crystal & space group & functional & result \\
\hline
CsVO$_3$ & Pbcm & r2SCAN+U & volume of the conventional unit cell 388.2 Å³; number of formula units Z 4 \\
Ti$_2$IrPtSi$_4$ & Pm & DFT (PBE) & volume of the conventional unit cell (8 atoms) 117.1 Å³ \\
MgZn$_3$Te$_4$ & P$\bar{4}$m2 & SevenNet-l3i5 (machine-learned potential) & volume of the conventional unit cell 246.4 Å³; number of formula units Z 1 \\
In$_4$Sb$_2$STe$_8$ & C2/m & rVV10 & volume of the conventional unit cell (Z = 2) 967.4 Å³ \\